Computed values

Calculations on VFe$_{3}$B$_{4}$ (Pmmn) with DFT (r2SCAN) yield a unit cell volume (Z = 2) of 132.6 Å³ and a volume per atom of 8.290 Å³.

Calculations on α-PbO2 (Pbcn) with vdW-DF3-opt2 yield a unit-cell volume of 167.4 Å³ and a number of formula units Z of 4.

With DFT (r2SCAN), we obtain for Ir2Pd2CoNi3Si4 (Pmm2) a unit cell volume of 147.9 Å³ and a number of formula units Z of 1.

Calculations on CdZnSn$_{2}$Sb$_{4}$ (Pc) with r2SCAN+rVV10 yield a unit cell volume (16 atoms) of 523.5 Å³.

Calculations on LiIn2Ge2 (I41/amd) with DFT-PBE yield a cell volume of 482.3 Å³ and a number of formula units Z of 4.

Calculations on V$_{4}$W$_{3}$ (I4/mmm) with DFT-PBEsol yield a cell volume (Z = 2) of 197.1 Å³ and a volume per atom of 14.08 Å³.

Calculations on Sn$_{2}$GeSi$_{3}$N$_{8}$ (Pm) with DFT-PBE yield a unit cell volume of 177.0 Å³ and a number of atoms in the cell of 14.

Calculations on Ir$_{4}$Ge$_{5}$ (P$\bar{4}$c2) with r2SCAN+rVV10 yield a unit cell volume (36 atoms) of 579.6 Å³.

With DFT (r2SCAN), we obtain for GaBN$_{2}$ (P2$_{1}$) a volume of the conventional unit cell of 74.72 Å³ and a number of formula units Z of 2.

With DFT-PBEsol, we obtain for rock-salt scandium phosphide a unit-cell volume (Z = 4) of 145.0 Å³.

With PET-OMAD-S (machine-learned potential), we obtain for Na2BrCl (P4/mmm) a conventional cell volume (4 atoms) of 96.76 Å³.

With DFT-PBEsol, we obtain for Ta$_{3}$Nb$_{3}$C$_{2}$N$_{4}$ (Cm) a cell volume V of 254.1 Å³ and a number of formula units Z of 2.

Calculations on MgZn$_{2}$Cd$_{3}$S$_{2}$Se$_{4}$ (Cm) with hybrid DFT (HSE06) yield a unit-cell volume (Z = 2) of 606.9 Å³.

With DFT-PBE, we obtain for YCu$_{5}$S$_{4}$ (P2/m) a unit-cell volume (Z = 1) of 172.4 Å³.

With DFT (r2SCAN), we obtain for TiIr$_{7}$ (Fm$\bar{3}$m) a cell volume V (32 atoms) of 458.1 Å³ and a volume per atom of 14.31 Å³.

With DFT (r2SCAN), we obtain for Hf$_{3}$PtAl$_{3}$Si$_{2}$ (P$\bar{6}$2m) a volume of the unit cell of 149.8 Å³ and a number of formula units Z of 1.

With DFT (r2SCAN), we obtain for W2Ta (P-3m1) a unit cell volume (3 atoms) of 49.36 Å³ and a volume per atom of 16.45 Å³.

Calculations on TiFeAs (P$\bar{6}$2m) with DFT (r2SCAN) yield a cell volume (9 atoms) of 125.2 Å³.

Calculations on C$_{3}$H$_{12}$Ag$_{2}$Br$_{2}$N$_{6}$S$_{3}$ (P2/c) with r2SCAN+rVV10 yield a volume of the unit cell of 694.4 Å³ and a number of atoms in the cell of 56.

Calculations on Li$_{3}$Cd$_{2}$In$_{3}$ (Immm) with DFT (r2SCAN) yield a volume of the conventional unit cell of 327.7 Å³, a number of atoms in the cell of 16 and a volume per atom of 20.48 Å³.

With DFT (r2SCAN), we obtain for barite-type barium selenate a unit-cell volume (Z = 4) of 380.2 Å³.

With PET-OMat-S (machine-learned potential), we obtain for Zn$_{2}$SbBr (P3m1) a unit cell volume (Z = 1) of 123.2 Å³.

With DFT-PBEsol, we obtain for CoNiSi$_{4}$ (R$\bar{3}$m) a volume of the unit cell (hexagonal axes) of 227.5 Å³, a number of atoms in the cell of 18 and a volume per atom of 12.64 Å³.

Calculations on Hf$_{5}$CuSn$_{3}$ (P6$_{3}$/mcm) with SevenNet-0 (machine-learned potential) yield a conventional cell volume of 371.4 Å³ and a number of formula units Z of 2.

With DFT (r2SCAN), we obtain for Zr$_{2}$TiGe$_{6}$ (Cmcm) a cell volume V (Z = 4) of 631.4 Å³ and a volume per atom of 17.54 Å³.

With PBE+D3(BJ), we obtain for Al$_{2}$TeSe (R3m) a cell volume V (hexagonal axes, 12 atoms) of 328.5 Å³.

Calculations on K$_{5}$H$_{4}$F (R$\bar{3}$m) with DFT-PBEsol yield a cell volume (hexagonal axes) of 634.4 Å³ and a number of formula units Z of 3.

Calculations on CdRhF$_{6}$ (R$\bar{3}$) with hybrid DFT (HSE06) yield a volume of the unit cell (hexagonal axes) of 355.6 Å³ and a number of atoms in the cell of 24.

Calculations on TiPd$_{2}$Au$_{2}$ (C2/m) with DFT (r2SCAN) yield a unit cell volume (Z = 2) of 158.7 Å³ and a volume per atom of 15.87 Å³.

Calculations on Mo2S3Se (Pmn21) with GFN1-xTB (tight binding) (remark: doubtful: it relaxed to a cell whose proportions differ from the given one's by over 8%) yield a conventional cell volume of 221.2 Å³ and a number of atoms in the cell of 12.

With EAM (force field), we obtain for Ag$_{7}$Cu (P4/mmm) a volume of the unit cell (Z = 1) of 131.4 Å³ and a volume per atom of 16.42 Å³.

Calculations on TiAl (R-3m) with DFT (r2SCAN) yield a unit-cell volume (hexagonal axes) of 100.8 Å³ and a number of atoms in the cell of 6.